{"compound": "Cu2 Ni6 Pd1 Sn3", "space_group": "P-3m1, No. 164", "method": "r2SCAN+rVV10", "conventional cell volume [Å³]": 156.8, "number of atoms in the cell": 12, "volume per atom [Å³]": 13.07}
{"compound": "Ca1 Mg3 O4", "space_group": "Pmmm, No. 47", "method": "PBEsol", "conventional cell volume (Z = 1) [Å³]": 84.09, "volume per atom [Å³]": 10.51}
{"compound": "VGe2", "space_group": "Fddd", "method": "PBEsol", "conventional cell volume [Å³]": 344.4, "number of formula units Z": 8}
{"compound": "Co3GeAl2", "space_group": "P4/mmm", "method": "PBEsol", "conventional cell volume (Z = 1) [Å³]": 68.62, "volume per atom [Å³]": 11.44}